* PdS (001) grown on Cu2CdGeTe4 (001): r2SCAN+rVV10 ideal work of separation 1.07 J m-2, shortest interatomic distance across the interface 2.19 Å, interface dipole potential 0.117 eV
* Fm-3m TaC(100) on P42/mnm RuO2(110): r2SCAN+rVV10 ideal work of separation 2.36 J m-2, shortest interatomic distance across the interface 1.91 Å, work function of TaC minus that of RuO2 -1.82 eV